- monoclinic MnGeOTe (space group P2₁/m): DFT-r2SCAN magnitude of the Mn spin magnetic moment with spin-orbit coupling 4.24 μB
- monoclinic VMnFr₂S₄ (space group C2/c): r2SCAN+rVV10 magnitude of the Mn spin magnetic moment with spin-orbit coupling 3.86 μB, magnitude of the V spin magnetic moment with spin-orbit coupling 0.47 μB